DFT results

With GGA-PBE, we obtain for Cu<sub>6</sub>InSn [Pmm2] a unit cell volume of 124.6 Å³ and a number of atoms in the cell of 8.

Calculations on CoTi<sub>2</sub>Te<sub>5</sub> [P3m1] with r2SCAN+rVV10 yield a cell volume V (16 atoms) of 412.3 Å³.

With r2SCAN meta-GGA, we obtain for Ti3O [Pmma] a volume of the conventional unit cell of 213.8 Å³ and a number of atoms in the cell of 16.

Calculations on Si<sub>3</sub>GeS<sub>4</sub> [C2] with HSE06+D3 yield a unit cell volume of 398.4 Å³ and a number of formula units Z of 2.

Calculations on Co<sub>4</sub>Ta<sub>2</sub>O<sub>9</sub> [P-3c1] with r2SCAN meta-GGA yield a unit cell volume (Z = 2) of 324.0 Å³.

With GGA-PBEsol, we obtain for Pd<sub>2</sub>AsTe [P-6m2] a cell volume V of 76.48 Å³ and a number of formula units Z of 1.

Calculations on PbCaSn2O6 [P4/mmm] with GGA-PBEsol yield a volume of the conventional unit cell of 132.8 Å³, a number of atoms in the cell of 10 and a volume per atom of 13.28 Å³.

With GFN1-xTB (tight binding), we obtain for In<sub>5</sub>BN<sub>6</sub> [Cm] a unit cell volume of 367.6 Å³, a number of atoms in the cell of 24 and a volume per atom of 15.32 Å³.

Calculations on Y<sub>2</sub>Co<sub>2</sub>Cu [Immm] with r2SCAN meta-GGA yield a unit cell volume of 180.3 Å³ and a number of atoms in the cell of 10.

Calculations on BiMnO3 [R-3] with r2SCAN+U yield a cell volume (hexagonal axes, Z = 6) of 371.7 Å³.

With r2SCAN meta-GGA, we obtain for ordered Hf<sub>0.4</sub>Ti<sub>0.6</sub>N [R-3m] a cell volume (hexagonal axes) of 311.7 Å³ and a number of atoms in the cell of 30.

Calculations on SrMgNiGa [R3m] with rVV10 yield a volume of the unit cell (hexagonal axes) of 283.9 Å³, a number of formula units Z of 3 and a volume per atom of 23.66 Å³.

With MACE-MPA-0 (machine-learned potential), we obtain for LaY<sub>2</sub>AlO<sub>6</sub> [P3m1] a unit cell volume of 133.2 Å³ and a number of formula units Z of 1.

With r2SCAN+rVV10, we obtain for Ta<sub>2</sub>CdC [P6<sub>3</sub>/mmc] a conventional cell volume (Z = 2) of 122.5 Å³.

Calculations on Sc<sub>7</sub>AlN<sub>8</sub> [P2/m] with PET-OMat-S (machine-learned potential) yield a cell volume V of 178.9 Å³ and a number of formula units Z of 1.

Calculations on C [Fd-3m] with AIREBO (force field) yield a cell volume V of 44.99 Å³ and a number of atoms in the cell of 8.

Calculations on RuSF2 [P3121] with r2SCAN+rVV10 yield a cell volume of 338.4 Å³ and a number of atoms in the cell of 24.

With GGA-PBEsol, we obtain for YZnAsO [P4/nmm] a cell volume of 133.7 Å³ and a number of atoms in the cell of 8.

Calculations on RbMnSe<sub>2</sub> [I-4m2] with SCAN+rVV10 yield a cell volume V of 222.0 Å³ and a number of formula units Z of 2.

With GGA-PBE, we obtain for Zn<sub>2</sub>SnSiO<sub>6</sub> [R3] a cell volume (hexagonal axes) of 320.9 Å³, a number of formula units Z of 3 and a volume per atom of 10.70 Å³.

With SCAN, we obtain for antifluorite Be2B [Fm-3m] a unit cell volume (Z = 4) of 95.16 Å³ and a volume per atom of 7.930 Å³.

Calculations on KZnCrF<sub>6</sub> [Imma] with PBE+U yield a cell volume (Z = 4) of 569.5 Å³ and a volume per atom of 15.82 Å³.

Calculations on Cd5ZnSeS3Te2 [Cm] with rev-vdW-DF2 yield a cell volume (Z = 2) of 691.9 Å³ and a volume per atom of 28.83 Å³.

Calculations on TiHf2NbO8 [P2] with MACE-MPA-0 (machine-learned potential) yield a unit cell volume (12 atoms) of 161.7 Å³.